[r2SCAN+U] MoSnScO6 (P42nm): B/G ratio = 2.15, longitudinal sound velocity = 7.88 km s⁻¹, transverse acoustic velocity = 4.22 km s⁻¹, Debye-averaged speed of sound = 4.72 km s⁻¹, θ_D = 617 K, glass limit of κ_lat = 1.8 W/(m K)
[r2SCAN+rVV10] La6Ge2PSe3 (C2/m): V_zz(Ge) = 0.90 ×10²¹ V/m², η_Q(Ge) = 0.39, Ge NQCC (absolute value) = 4.27 MHz, highest ν_NQR(Ge) = 0.703 MHz, V_zz(P) = 0.69 ×10²¹ V/m², η_Q(P) = 0.74
[DFT-r2SCAN] K2Ge2Si2O7 (P-3m1): separation between the self-trapped electron level and the bottom of the conduction band = 1.93 eV, self-trapping energy E_ST for electrons = 0.40 eV
[DFT-PBEsol] BaSrS2O8 (R-3), at 5 GPa: lowest zone-centre optic mode frequency (negative when imaginary) = 58.41 cm-1
[DFT-PBEsol] PtTiSi (Pnma), neutral Li_i center, pure-element reservoirs, 24-atom supercell: ΔE_f = 3.2 eV
[DFT-r2SCAN] K2NaCuF6 (Fm-3m): incompressibility = 52 GPa
[DD-RSH-CAM] TiO2(B) (C2/m), F_O center, crystallographic site 4i, (x, y, z) = (0.13, 0, 0.5) (remark: further charges may be stable): (+1/0) thermodynamic transition level above the valence band edge = 3.89 eV
[GW (G0W0 from HSE06)] thortveitite-type Co2P2O7: theoretical energy gap = 6.2 eV
[r2SCAN with HSE06 band edges] PtZnF6 (R-3), Li_Zn center, in the growth environment that most promotes this defect (remark: further charges may be stable): energy of defect formation with the Fermi level at the gap centre = -0.31 eV
[r2SCAN+rVV10] melt-quenched amorphous Sn25.9Zn8Ga2.6O63.6 (remark: a learned potential made the glass): average Born dynamical charge of gallium = 3.05 e, average Born dynamical charge of oxygen = -2.06 e, average Born dynamical charge of tin = 4.07 e, average Born dynamical charge of zinc = 2.24 e
[r2SCAN+rVV10] P4/mbm Nb3B2(100) on Cmcm V2B3(010): work of interfacial separation = 5.16 J/m2, shortest film–substrate distance = 1.77 angstrom, Φ(film) − Φ(substrate) = 0.39 eV
[DFT-r2SCAN] Sc2MnIn (P4/mmm): bare intraband plasma frequency ħω_p = 3.97 eV, unscreened plasma energy (minimum over polarisation directions) = 3.18 eV, lowest plasmon frequency = 13.14 eV, α_s (opaque sample) = 47 %, daylight transmittance of a 10 nm film = 31 %, spectral width of the hyperbolic regime = 0.00 eV
[DFT-r2SCAN] SnInMg2 (P4/mmm): absorption cross section per unit volume of a small sphere in water from 400 to 700 nm = 7.6 μm²/μm³, absorption cross section per unit volume of a small sphere in water from 700 to 1350 nm = 3.6 μm²/μm³
[DFT (LDA)] WVTiSi6 (Fmm2): volume = 13 Å^3/atom
[r2SCAN+U] MoIn3O7 (P21): magnetic moment per atom = 0.1 μB per atom
[DFT-r2SCAN] In2SrO4 (Fd-3m): CBM effective mass = 0.31 m₀
[DFT-HSE06] VNbLi2S4 (P-6m2): theoretical energy gap = 0.6 eV
[DFT-r2SCAN] RhAsSe (P213): formation energy per atom = -0.7 eV/atom
[DFT-r2SCAN] ScTaO4 (I-4m2): volume = 13 Å^3/atom
[DFT-HSE06] ilmenite-type SnCaO3: theoretical E_g^dir = 5.08 eV
[r2SCAN+rVV10] PdSb2S4 (P21/c): C44 = 30.4 GPa, C55 = 14.8 GPa, C66 = 11.2 GPa, C15 = -2.0 GPa, C25 = 10.0 GPa, C35 = -14.5 GPa
[r2SCAN+U] Mo2Fe2MgO8Cl2 (C2/m): m*_h,a = 4.0 m₀, m_h* (∥ b) = 5.6 m₀, hole effective mass along the c axis = 50 m₀
[r2SCAN+rVV10] CuDyCaTe3 (P21/m) (remark: 4f levels left out): E_above_hull = 17 meV per atom, calculated density = 6.22 g/cm^3, SOC-corrected formation energy = -1.325 eV/atom
[DFT-r2SCAN] Li13P4N10Br3 (Fm-3m): E_above_hull = 0.0 meV per atom, cohesive energy E_c = 3.95 eV/atom, calculated density = 2.88 g/cm^3
[r2SCAN+rVV10] Mg3Ge6Sb8 (P4332): formation energy per atom = -0.1 eV/atom
[r2SCAN+rVV10] SnCu2Cl6 (R-3), sheet, 2-layer-thick film: cleavage energy = 0.3 J/m2
[r2SCAN+rVV10] CdTlK2Cl5 (Immm): electron effective mass m_e* along the a direction = 0.84 m₀, electron effective mass along [010] = 1.8 m₀, electron effective mass along the c axis = 5.7 m₀
[DD-r2SCANH with spin-orbit coupling] GaKTe2 (I-42d): smallest vertical gap relative to the band gap E_g, both from DD-r2SCANH = 0.00 eV
[DFT-HSE06] ZnCaSi2N4 (I-4): theoretical energy gap = 4.1 eV
[DFT-r2SCAN] VCr4CuSe8 (F-43m): V_zz(Cu) = 0.00 ×10²¹ V/m², V_zz(Cr) = -0.73 ×10²¹ V/m², η_Q(Cr) = 0.00, Cr NQCC (absolute value) = 2.66 MHz, highest ν_NQR(Cr) = 1.33 MHz, V_zz(V) = 0.00 ×10²¹ V/m²
[r2SCAN+rVV10] trigonal La2O3(0001)/cubic GaP(111)B: work of interfacial separation = 0.949 J/m2, shortest film–substrate distance = 1.83 angstrom, interface dipole Δ = -0.975 eV
[r2SCAN with HSE06 band edges] LuTaO4 (I41/a), N on O's site, in the growth that favours it most (remark: further charges may be stable): energy of defect formation with the Fermi level at the gap centre = 1.28 eV